Computed values

| Formula | Symmetry | Theory | Remark | Result |
|---|---|---|---|---|
| orthorhombic Zn2NCl | Pna21 | HSE06 | - | cell volume V 280.0 Å³; number of atoms in the cell 16 |
| orthorhombic Pb2SrSe3 | Immm | OFR2 | - | cell volume V 348.7 Å³; number of atoms in the cell 12 |
| tetragonal SnZnNa2Se4 | I-4 | HSE06 | - | cell volume V 461.3 Å³; number of atoms in the cell 16; volume per atom 28.83 Å³ |
| monoclinic YCuBaSe3 | P21/m | PET-MAD-S 1.6 (machine-learned potential) | - | cell volume V 326.1 Å³; number of atoms in the cell 12; volume per atom 27.18 Å³ |
| dhcp Al | P63/mmc | r²SCAN | - | cell volume V 63.88 Å³; number of atoms in the cell 4 |
| rock-salt AgCl | Fm-3m | PET-OMAD-S (machine-learned potential) | - | cell volume V 161.5 Å³; number of atoms in the cell 8 |
| Mg2Mn2SeTe3 | P3m1 | PBE | not the ground state | cell volume V 195.6 Å³; number of formula units Z 1; volume per atom 24.45 Å³ |
| monoclinic InGa2Al3As4Bi2 | Cm | PBEsol | - | cell volume V 633.0 Å³; number of formula units Z 2 |
| monoclinic Ta3IrLa2O12 | P21 | r2SCANh | - | cell volume V 465.1 Å³; number of atoms in the cell 36 |
| (NF3)2·HF | C2 | r2SCAN+rVV10 | - | cell volume V 251.0 Å³; number of atoms in the cell 20; volume per atom 12.55 Å³ |
| Cd2MgN2 | I4/mmm | PBEsol | - | cell volume V 149.9 Å³; number of atoms in the cell 10 |
| tetragonal Zr3PbBa2O9 | P4/mmm | SevenNet-0 (machine-learned potential) | - | cell volume V 228.6 Å³; number of formula units Z 1 |
| monoclinic Mn3Na2P2Cl2 | C2/c | PBEsol | - | cell volume V (Z = 4) 639.7 Å³; volume per atom 17.77 Å³ |
| rhombohedral Bi2LiKO6 | R32 | CHGNet 0.3.0+D3(BJ) (machine-learned potential) | - | cell volume V (hexagonal axes, 30 atoms) 415.2 Å³ |
| tetragonal PdCu2I4 | I4/m | HSE06+D3 | - | cell volume V 394.4 Å³; number of formula units Z 2; volume per atom 28.17 Å³ |
| cubic PtK2H6 | Fm-3m | PET-MAD-S 1.6 (machine-learned potential) | - | cell volume V 533.3 Å³; number of formula units Z 4; volume per atom 14.81 Å³ |
| L12 TiZn3 | Pm-3m | PBE | - | cell volume V 58.80 Å³; number of formula units Z 1 |
| monoclinic Y2S3 | C2/c | PET-OMat-S+D3(BJ) (machine-learned potential) | - | cell volume V 498.3 Å³; number of atoms in the cell 20 |
| orthorhombic Al5Fe | Pmma | PBEsol | - | cell volume V (Z = 2) 178.2 Å³; volume per atom 14.85 Å³ |
| Ge3SiO8 | P2/m | SevenNet-l3i5 (machine-learned potential) | - | cell volume V 111.1 Å³; number of formula units Z 1 |
| 1T-NbSe2 | - | GFN1-xTB (tight binding) | - | cell volume V (Z = 1) 51.89 Å³ |
| MoNi3 | Pmmn | PBEsol | - | cell volume V (Z = 2) 91.45 Å³; volume per atom 11.43 Å³ |
| CsAuSe3 | C2/c | r2SCAN+D4+SOC | - | cell volume V (20 atoms) 636.0 Å³ |
| orthorhombic Ti3NbGe4 | Pmmm | PET-OMat-S (machine-learned potential) | - | cell volume V 131.6 Å³; number of atoms in the cell 8 |